First-principles data

| Crystal | Space group | Method | abs(C_Q) for N [MHz] | Highest pure quadrupole resonance frequency of nitrogen [MHz] |
|---|---|---|---|---|
| Ca4Al2N | I41/amd | r2SCAN meta-GGA | 0.264 | 0.198 |